Calculated properties

1. AlBi3O6 (Cmc2_1, No. 36): DFT (r2SCAN) volumetric elastic modulus 39 GPa